We ran DFT (PBEsol) on orthorhombic CoCuNiSn (Pmmm) and found that its conventional cell volume (Z = 1) is 50.67 Å³ and its volume per atom is 12.67 Å³.